Simulation summary

1. CsUO2(SeO3)Cl (P21/c): r²SCAN stiffness matrix element C44 9.8 GPa, stiffness matrix element C55 6.7 GPa, stiffness matrix element C66 7.0 GPa, stiffness matrix element C15 3.5 GPa, stiffness matrix element C25 1.1 GPa, stiffness matrix element C35 1.4 GPa
2. Ag2Cu3Al8 intermetallic (Cmmm), Zn substitutional on Ag (ZnAg), 1 out of 4: HSE06 substitutional energy 0.32 eV
3. Rb2BeTiSe4 (Fddd): r2SCAN+rVV10 m*_DOS (electrons) 1.9 m_0, N_C (300 K) 6.7e+19 per cm³, CB1–CB2 separation 0.00 eV, effective mass of a hole (m*_h) 1.1 m_0, DOS effective mass m*_DOS (holes) 1.6 m_0, hole effective density of states (Nv) at room temperature 4.9e+19 per cm³
4. Y2Ni2Ag (P4/mbm): r²SCAN (remark: metallic, and in good metals electrons carry most of the heat) Pugh's ratio B/G 2.77, longitudinal speed of sound 4.29 km/s, shear wave velocity 2.12 km/s, average sound velocity 2.38 km/s, T_D 264 K, κ_min 0.66 W/m·K
5. Sr2CoTaO6 (strontium cobalt tantalum oxide) (Fm-3m), Sr vacancy (VSr): r2SCAN with HSE06 band edges (remark: further charges may be stable) zero-phonon energy for electron capture at a centre of charge -1 3.47 eV, reorganization energy for electron capture by the q = -1 defect 0.59 eV, average phonon energy for electron capture in charge state -1 85 meV, HR factor S, lower limit (e⁻ capture, charge state -1) 6.9, classical activation energy for non-radiative electron capture by a centre of charge -1 3.49 eV, photoluminescence peak energy for radiative recombination of a conduction-band electron with the defect in charge state -1 2.88 eV
6. α-V2O5, H interstitial (H_i): HSE06 luminescence band width at room temperature for capture of a hole by the defect with charge 0 0.68 eV
7. Ag4PdF7 (silver palladium fluoride) (P1): r²SCAN m*_DOS (electrons) 3.6 m_0, N_C (300 K) 1.7e+20 per cm³, E(next same-spin CB) − E(lowest CB) 0.97 eV, energy separation to the opposite-spin conduction band minimum 0.99 eV, effective mass of a hole (m*_h) 10 m_0, DOS effective mass m*_DOS (holes) 7.5 m_0
8. Ga3P2As (P-4m2): HSE12 calculated smallest direct gap 2.373 eV
9. CaAl2SiO6 (C2/c): r²SCAN cell volume per atom 13.5 Å³/atom
10. cubic AlAs(111)A/cubic InP(111)B heterojunction, coincidence cell 3: r2SCAN+rVV10 with HSE06 band edges (remark: not checked against measurements) valence band discontinuity ΔE_v (positive if higher in the film) -0.20 eV, conduction band discontinuity ΔE_c (positive if higher in the film) 0.40 eV
11. Zn2InPN4 (I-4): r2SCAN+rVV10 shear modulus μ 87 GPa, E 225 GPa
12. Nb5SnB2 (I4/mcm): r²SCAN stiffness matrix element C11 383 GPa, stiffness matrix element C12 107 GPa, stiffness matrix element C13 133 GPa, stiffness matrix element C33 282 GPa, stiffness matrix element C44 141 GPa, stiffness matrix element C66 103 GPa
13. pyrochlore Sc2Si2O7, H interstitial (H_i), in the growth regime where the defect forms most readily: r2SCAN with HSE06 band edges formation energy at the VBM for charge state +1 -1.10 eV, formation energy at the VBM for charge state -1 6.59 eV
14. C26H34N4O6S2 (P-1): r2SCAN+rVV10 m_h* (18° from b*) 2.9 m_0, hole effective mass at 2° from the c axis 12 m_0
15. Cs2PtI4Br2 (I4/mmm): r2SCAN+rVV10 calculated minimum vertical gap between the valence and conduction bands 0.55 eV, calculated E_g (with SOC) 0.43 eV
16. LiSrIn4 intermetallic (Immm): r²SCAN E_form -0.43 eV/atom